DFT results

crystal  space group  functional  result
Re₃Ba₄NaO₁₂  Im-3m  r2SCAN  m_e* 1.20 m_e
Sr3Pd2Cu  Pnma  r2SCAN  Bader partial charge averaged over Sr sites 1.26 e; Bader partial charge averaged over Pd sites -1.59 e; Bader partial charge averaged over Cu sites -0.60 e